DFT results

Formula  Space group  System  Method  Remark  Result  measured
orthorhombic LiInSe2  #33  -  r²SCAN+rVV10  -  energy of formation -1.03 eV per atom  -
tetragonal VFeCoGa  #93  -  MACE-MPA-0 (machine-learned potential)  -  volume 11.8 Å³ per atom  -
Tl(0001)/TiAl-terminated Ti3AlN(111) interface  -  -  r²SCAN+rVV10  -  work of separation 2.01 J/m²; work of adhesion (at most twice the metal's surface energy) 0.94 J/m²; contact angle 0 degrees; spacing 2.42 Å  -
(100) orthorhombic Pt2GeSn surface  #59  slab thickness = 7.9 Å  HSE06  doubtful  density of states within about 0.2 eV of the Fermi level 0.374 states/eV per atom  -
monoclinic Sr2CaPbTe4  #10  +1.5% axial strain in the [001] direction  BEEF-vdW  -  energy relative to the unstrained cell 1.095 meV/atom; uniaxial stress, positive in tension 0.649 GPa  -
triclinic C14H26CuO20S2  #2  -  r²SCAN+rVV10  -  electrons per atom (filled shells, O 2p) 4.9; band centre from the valence band top (filled shells, O 2p) -4.40 eV; electrons per atom (filled shells, S 3p) 1.5; band centre from the valence band top (filled shells, S 3p) -7.28 eV  -
CsNaThBr6  P-31c  -  r²SCAN+rVV10  -  mean Bader basin volume (Cs) 40.6 Å³; mean Bader basin volume (Na) 9.5 Å³; mean Bader basin volume (Th) 21.4 Å³; mean Bader basin volume (Br) 44.8 Å³  -
triclinic C16H22La2O14P4  #2  -  r²SCAN+rVV10  -  elastic constant (C11) 52.3 GPa; elastic constant (C12) 23.9 GPa; elastic constant (C13) 24.0 GPa; elastic constant (C22) 58.6 GPa; elastic constant (C23) 25.1 GPa; elastic constant (C33) 62.5 GPa  -
tetragonal HfFeCo2B  #123  -  r²SCAN  -  log moment slope with log volume 6.32; hydrostatic bulk modulus 193 GPa  -
CaRuP  P4/nmm  -  r²SCAN  -  electrons per atom (filled shells, Ru 4d) 7.6; band centre from the Fermi level (filled shells, Ru 4d) -2.95 eV; electrons per atom (filled shells, P 3p) 3.9; band centre from the Fermi level (filled shells, P 3p) -4.60 eV  -
orthorhombic LaTe3  #63  -  HSE06 with spin–orbit coupling  -  undoped Seebeck coefficient (a, 600 K) -1 μV/K  -
rhombohedral CsAmCl6  #166  -  r²SCAN+rVV10  -  energy above hull 88 meV/atom; cohesive energy 3.21 eV/atom; density 3.91 g/cm³; formation energy with spin-orbit coupling -1.857 eV/atom  -
orthorhombic SrCuScSeS2  #63  -  r²SCAN  -  field gradient Vzz (Sr) 2.35 ×10²¹ V/m²; field gradient's asymmetry (Sr) 0.34; quadrupole coupling size (Sr) 17.3 MHz; highest NQR line (Sr) 2.86 MHz; field gradient Vzz (Cu) 1.96 ×10²¹ V/m²; field gradient's asymmetry (Cu) 0.62  -
tetragonal BaHfN2  #129  Ba_Hf + Hf_Ba antisite pair, charge: 0  r²SCAN  -  energy to exchange two nearby atoms 3.20 eV  -
hexagonal DyCo3B2  #191  -  r²SCAN  -  nearest neighbours (Co–B) 2.06 Å; nearest neighbours (Dy–B) 2.90 Å  -
monoclinic BaSn2O3  #15  strained +0.75% in shear between [001] and [010]  HSE06  -  calculated smallest direct gap 2.261 eV  -
(10-1) monoclinic Mg3WO6 surface  #14  -  r²SCAN  -  surface energy 1.14 J/m²  -
(40-1) monoclinic Ni8Si2P surface  #12  spin polarisation off  r²SCAN  -  work function 4.48 eV  -
rhombohedral Cd5Te4S  #160  -  r²SCAN with spin–orbit coupling  The undoped crystal's own electrons and holes change the coefficient by 10 μV/K or more up to 10¹⁸ per cm³ at 600 K and up to 10¹⁹ at 900 K, and the second set's often at heavier doping and lower temperature too. Those values hang on the gap, and on giving electrons and holes the same relaxation time. r2SCAN usually makes a gap too narrow. HSE06 gives these bands a gap of 0.84 eV  undoped Seebeck coefficient with scattering by density of states (300 K) -781 μV/K; undoped Seebeck coefficient with scattering by density of states (600 K) -410 μV/K; undoped Seebeck coefficient with scattering by density of states (900 K) -284 μV/K  -
trigonal BaZnO2  #152  neutral Ba-site vacancy (V_Ba), barium chemical potential at its upper limit  r²SCAN  -  unrelaxed formation energy 9.30 eV; change of net moment 1.8 μB  -
LaScS3  Pnma  -  r²SCAN  -  elastic constant (C11) 88.2 GPa; elastic constant (C12) 60.0 GPa; elastic constant (C13) 56.8 GPa; elastic constant (C22) 148 GPa; elastic constant (C23) 55.6 GPa; elastic constant (C33) 141 GPa  -
Cs2Al2O(PO4)2  P-1  (1-10) surface, ending in O over Cs and P  r²SCAN  -  outer atoms move out from slab middle (O) -0.01 Å  -
chalcopyrite AgGaSe2  I-42d  at 4 GPa  revPBE0  -  calculated smallest direct gap 2.303 eV  AgGaSe2 (chalcopyrite, I-42d) at ambient pressure: band gap 1.8 eV (298 K)
tetragonal MgZnTe2  #115  -  HSE06  -  calculated band gap 2.50 eV  -